TiNiAs [P-62m, hexagonal]; DFT (r2SCAN); calculated bandgap: 0.0 eV